{"compound": "4H-germanium", "method": "Tersoff (force field)", "volume of the conventional unit cell (8 atoms) [Å³]": 181.0}
{"compound": "Hf2N2S", "space_group": "Immm, no. 71", "method": "PBEsol", "volume of the conventional unit cell (Z = 2) [Å³]": 163.7}
{"compound": "ScPdGa", "space_group": "Cmcm, no. 63", "method": "SevenNet-0 (machine-learned potential)", "volume of the conventional unit cell (Z = 4) [Å³]": 211.8}
{"compound": "kagome CsTi3Bi5", "method": "vdW-DF-cx", "volume of the conventional unit cell (Z = 1) [Å³]": 265.8}
{"compound": "Ga2Se3", "space_group": "P61", "method": "PET-OMat-S (machine-learned potential)", "volume of the conventional unit cell (Z = 6) [Å³]": 790.9, "volume per atom [Å³]": 26.36}
{"compound": "tungsten carbide", "space_group": "P6_3mc, no. 186", "method": "RPBE", "volume of the conventional unit cell [Å³]": 51.31, "number of atoms in the cell": 4}
{"compound": "BeIn2I4", "space_group": "P21", "method": "r2SCAN+rVV10", "volume of the conventional unit cell [Å³]": 505.7, "number of atoms in the cell": 14}
{"compound": "TlMn2FeSe4", "space_group": "P2", "method": "r2SCAN", "volume of the conventional unit cell [Å³]": 232.3, "number of atoms in the cell": 8}
{"compound": "rhombohedral cesium germanium bromide", "method": "revTPSS", "volume of the conventional unit cell (hexagonal axes) [Å³]": 548.7, "number of formula units Z": 3}
{"compound": "HfNb3O8", "space_group": "C222, no. 21", "method": "PET-OMat-S (machine-learned potential)", "volume of the conventional unit cell [Å³]": 312.2, "number of atoms in the cell": 24, "volume per atom [Å³]": 13.01}
{"compound": "RbMgAu4", "space_group": "Cmmm, no. 65", "method": "r2SCAN", "volume of the conventional unit cell (Z = 2) [Å³]": 270.1}
{"compound": "In3B2NP4", "space_group": "R3m", "method": "PBEsol", "volume of the conventional unit cell (hexagonal axes) [Å³]": 521.6, "number of formula units Z": 3}